Computed values

crystal	space group	functional	remark	result
gray antimony (Sb)	-	r²SCAN+D4	-	cell volume V (hexagonal axes, 6 atoms) 184.9 Å³; volume per atom 30.81 Å³
FeB-type ThSi	-	HSE06+D3	-	cell volume V (Z = 4) 185.3 Å³
HfZrTi6O16	Pmmm	r2SCAN meta-GGA	-	cell volume (24 atoms) 263.8 Å³; volume per atom 10.99 Å³
LaSnBi	P4/nmm	rev-vdW-DF2	-	unit cell volume 188.2 Å³; number of atoms in the cell 6
PtAlGa	F-43m	r2SCAN meta-GGA	-	cell volume (Z = 4) 206.6 Å³
SiOS	Pm	r2SCAN meta-GGA	-	unit cell volume 366.3 Å³; number of atoms in the cell 18
CdHfBr6	R3	PET-OMAD-S+D3(BJ) (machine-learned potential)	-	conventional cell volume (hexagonal axes) 681.9 Å³; number of atoms in the cell 24; volume per atom 28.41 Å³
Ni3Cd2S2	R-3m	r2SCAN meta-GGA	-	unit cell volume (hexagonal axes, 21 atoms) 338.3 Å³
Sc2ZrN3	Immm	r2SCAN meta-GGA	-	volume of the conventional unit cell 139.0 Å³; number of formula units Z 2
Ba2YGaTe5	Cmc2_1	vdW-DF3-opt2	-	conventional cell volume 1255 Å³; number of atoms in the cell 36
Ca3Mg2	P4/mbm	DFT (PBE)	-	unit cell volume 348.3 Å³; number of formula units Z 2
body-centered cubic Pd	-	MEAM (force field)	-	unit-cell volume (2 atoms) 28.20 Å³
ThTcCo	Imma	r2SCAN meta-GGA	-	unit cell volume 217.1 Å³; number of formula units Z 4; volume per atom 18.09 Å³
RbBrF6	R-3m	HSE06 hybrid DFT	-	volume of the conventional unit cell (hexagonal axes) 416.3 Å³; number of formula units Z 3; volume per atom 17.35 Å³
CsRb2Cu2Cl6	C2/m	r²SCAN+U+rVV10	-	cell volume V 699.8 Å³; number of atoms in the cell 22
TaF3	P-62m	r²SCAN+rVV10	-	volume of the unit cell (Z = 2) 110.8 Å³
Co5Cu	P-3m1	DFT (PBE)	-	cell volume V 66.34 Å³; number of atoms in the cell 6
La4Co2Sn5	C2/m	r2SCAN meta-GGA	-	conventional cell volume (22 atoms) 590.3 Å³
Sr2RuSe4	I4/mmm	DFT (PBEsol)	-	cell volume 357.6 Å³; number of formula units Z 2
CsCl-type TiFe	-	MACE-MPA-0 (machine-learned potential)	-	unit cell volume (2 atoms) 25.81 Å³
Ca2CuBi	Immm	vdW-DF3-opt2	-	volume of the conventional unit cell (8 atoms) 206.7 Å³
MgZnO2	Pmmn	SevenNet-0 (machine-learned potential)	-	cell volume 79.32 Å³; number of formula units Z 2
MnPd5Co6	Cmmm	DFT (PBEsol)	-	unit-cell volume 300.6 Å³; number of atoms in the cell 24
ScRhNi2	P4/mmm	HSE06 hybrid DFT	doubtful: it relaxed to a cell whose proportions differ from the given one's by over 8%	unit cell volume 55.42 Å³; number of formula units Z 1; volume per atom 13.86 Å³
Ba2ZnCd3O6	C2	DFT (PBEsol)	-	volume of the unit cell 362.4 Å³; number of formula units Z 2
Cu2HgTiSe4	I-42m	HSE06 hybrid DFT	-	unit cell volume (16 atoms) 379.2 Å³
Na2CdSiO4	Pc	r2SCAN meta-GGA	-	volume of the unit cell 219.5 Å³; number of formula units Z 2
ordered In0.5Ga0.25Al0.25Sb	Amm2	r2SCAN meta-GGA	-	unit cell volume 512.8 Å³; number of atoms in the cell 16; volume per atom 32.05 Å³
Li2CN2	I4/mmm	PW91	-	cell volume 119.1 Å³; number of formula units Z 2
CsRbPb2Br6	P4/mmm	DFT (PBEsol)	-	volume of the conventional unit cell 403.7 Å³; number of formula units Z 1
CuCo2AlO4	C2/m	DFT (PBEsol)	-	unit cell volume 157.8 Å³; number of formula units Z 2
Ta2NbSbO10	Pmm2	r2SCAN meta-GGA	-	unit cell volume 173.9 Å³; number of atoms in the cell 14